| Formula | Symmetry | Method | Result |
|---|---|---|---|
| triclinic In2MgSe2S2 | P1 | PET-MAD-S 1.6 (machine-learned potential) | polycrystalline shear modulus in the Voigt-Reuss-Hill approximation 16.42 GPa; modulus of elasticity (Hill average) 42.01 GPa; maximum zone-centre phonon frequency ω_max of the modelled cell 338.9 cm⁻¹; energy of mixing ΔE_mix (reference states: MgIn2Se4 and MgIn2S4, both in space group I-4) 2.038 meV per atom; isotropic Poisson ratio (VRH) 0.279; polycrystalline longitudinal sound velocity 3.590 km s⁻¹ |
| monoclinic ordered SrMgSi0.75Ge0.25 | Pm | PET-OMAD-S (machine-learned potential) | polycrystalline shear modulus in the Voigt-Reuss-Hill approximation 32.74 GPa; modulus of elasticity (Hill average) 78.10 GPa; maximum zone-centre phonon frequency ω_max of the modelled cell 268.8 cm⁻¹; energy of mixing ΔE_mix (reference states: SrMgSi and SrMgGe, both in space group Pnma) -0.265 meV per atom; isotropic Poisson ratio (VRH) 0.193; polycrystalline longitudinal sound velocity 5.047 km s⁻¹ |
| Sc2Se2Te | Immm | PET-OMAD-S (machine-learned potential) | polycrystalline shear modulus in the Voigt-Reuss-Hill approximation 30.41 GPa; modulus of elasticity (Hill average) 73.46 GPa; isotropic Poisson ratio (VRH) 0.208; polycrystalline longitudinal sound velocity 4.126 km s⁻¹; v_t (polycrystal) 2.506 km s⁻¹; Debye temperature Θ_D from the average sound velocity 279.1 K |
| Mg2Y2HgAu3 | I4mm | PET-MAD-S 1.6 (machine-learned potential) | polycrystalline shear modulus in the Voigt-Reuss-Hill approximation 24.80 GPa; modulus of elasticity (Hill average) 66.21 GPa; C11 105.0 GPa; C12 27.55 GPa; C13 59.68 GPa; C33 108.2 GPa |